First-principles data

1. Ta4GaSe4S4 (space group F-43m): PET-MAD-S 1.6 (machine-learned potential) unit cell volume (Z = 4) 1109 Å³, volume per atom 21.33 Å³
2. Ta3Ti2C5 (space group C2/m): r2SCAN unit cell volume 215.6 Å³, number of atoms in the cell 20, volume per atom 10.78 Å³
3. rock-salt MoC: PET-MAD-S 1.6 (machine-learned potential) unit cell volume 83.40 Å³, number of formula units Z 4
4. LaB6 (space group Pm-3m): rev-vdW-DF2 unit cell volume 71.12 Å³, number of formula units Z 1
5. MgTi2Tl (space group P4/mmm): r2SCAN unit cell volume 76.84 Å³, number of formula units Z 1
6. fluorite-type BaF2: PBEsol unit cell volume (Z = 4) 234.4 Å³, volume per atom 19.53 Å³
7. CrCm2O6 (space group C2/c): r2SCAN unit cell volume (36 atoms) 473.4 Å³, volume per atom 13.15 Å³
8. RbBa2P5O15 (space group Pc): r2SCAN+rVV10 unit cell volume (Z = 2) 680.3 Å³, volume per atom 14.79 Å³